We ran r2SCAN meta-GGA on orthorhombic Cu<sub>5</sub>ZnGaAl<sub>2</sub> intermetallic in Cmc2<sub>1</sub>, no. 36 and found that its resistivity times mean free path along worst axis is 17.6 ×10⁻¹⁶ Ω m².

When HfZrCu6 in R-3 is calculated with r2SCAN meta-GGA, the resistivity times mean free path along worst axis is 14.5 ×10⁻¹⁶ Ω m².

We ran r2SCAN meta-GGA on rhombohedral Mg<sub>4</sub>AgAu<sub>2</sub> intermetallic in R-3m, no. 166 and found that its resistivity times mean free path along worst axis is 20.2 ×10⁻¹⁶ Ω m².

We ran r2SCAN meta-GGA on orthorhombic scandium nickel silicide Sc<sub>2</sub>Ni<sub>2</sub>Si<sub>3</sub> in Cmcm, no. 63 and found that its resistivity times mean free path along worst axis is 41.5 ×10⁻¹⁶ Ω m².

We ran r²SCAN+rVV10 on monoclinic La<sub>2</sub>Co intermetallic in C2/m, no. 12 and found that its resistivity times mean free path along worst axis is 52.8 ×10⁻¹⁶ Ω m².

When orthorhombic TaBe intermetallic in Cmcm, no. 63 is calculated with r2SCAN meta-GGA, the resistivity times mean free path along worst axis is 11.6 ×10⁻¹⁶ Ω m².

When orthorhombic Sr<sub>2</sub>CuIn intermetallic in Amm2, no. 38 is calculated with r2SCAN meta-GGA, the resistivity times mean free path along worst axis is 50.4 ×10⁻¹⁶ Ω m².

We ran r2SCAN meta-GGA on rhombohedral Eu<sub>6</sub>IO<sub>12</sub> in R-3, no. 148 and found that its resistivity times mean free path along worst axis is 187 ×10⁻¹⁶ Ω m² and its spin polarisation of current is 100 %.

We ran r2SCAN meta-GGA on HfNbAl6 in P4/mmm and found that its resistivity times mean free path along worst axis is 37.5 ×10⁻¹⁶ Ω m².

When Zr3Cr2Mn7 in R-3m is calculated with r2SCAN meta-GGA, the resistivity times mean free path along worst axis is 22.4 ×10⁻¹⁶ Ω m² and the spin polarisation of current is 1 %.

When tetragonal Ba<sub>2</sub>Zn<sub>2</sub>GeSi in P4mm, no. 99 is calculated with r2SCAN meta-GGA, the resistivity times mean free path along worst axis is 717 ×10⁻¹⁶ Ω m².

We ran r2SCAN meta-GGA on orthorhombic yttrium rhodium silicide YRhSi<sub>2</sub> in Cmcm, no. 63 and found that its resistivity times mean free path along worst axis is 33.7 ×10⁻¹⁶ Ω m².

We ran r2SCAN meta-GGA on hexagonal barium rhodium boride BaRh<sub>3</sub>B<sub>2</sub> in P6/mmm, no. 191 and found that its resistivity times mean free path along worst axis is 25.5 ×10⁻¹⁶ Ω m².

When La6C2NCl3 in C2/m is calculated with r2SCAN meta-GGA, the resistivity times mean free path along worst axis is 130 ×10⁻¹⁶ Ω m².

We ran r2SCAN meta-GGA on CaPt3In6 in P21/m and found that its resistivity times mean free path along worst axis is 28.7 ×10⁻¹⁶ Ω m².

When Sc2Cu2Sn in Cmmm is calculated with r2SCAN meta-GGA, the resistivity times mean free path along worst axis is 18.6 ×10⁻¹⁶ Ω m².

When La5Co4 in C2/m is calculated with r2SCAN meta-GGA, the resistivity times mean free path along worst axis is 53.6 ×10⁻¹⁶ Ω m².

When La2PbSb in Cmcm is calculated with r²SCAN+rVV10, the resistivity times mean free path along worst axis is 60.9 ×10⁻¹⁶ Ω m².

When orthorhombic LuPt<sub>2</sub>Be intermetallic in Cmcm, no. 63 is calculated with r2SCAN meta-GGA, the resistivity times mean free path along worst axis is 22.1 ×10⁻¹⁶ Ω m².

When InSb4Te7 in P-3m1 is calculated with r²SCAN+rVV10, the resistivity times mean free path along worst axis is 178 ×10⁻¹⁶ Ω m².

When tetragonal Ni<sub>12</sub>CuZn<sub>3</sub> intermetallic in P4/mmm, no. 123 is calculated with r2SCAN meta-GGA, the resistivity times mean free path along worst axis is 9.66 ×10⁻¹⁶ Ω m² and the spin polarisation of current is 36 %.

We ran r2SCAN meta-GGA on YNi2Al2 in I4/mmm and found that its resistivity times mean free path along worst axis is 13.3 ×10⁻¹⁶ Ω m² and its spin polarisation of current is 14 %.

We ran r2SCAN meta-GGA on tetragonal nickel indium germanide Ni<sub>9</sub>InGe<sub>2</sub> in P4/mmm, no. 123 and found that its resistivity times mean free path along worst axis is 28.0 ×10⁻¹⁶ Ω m² and its spin polarisation of current is 19 %.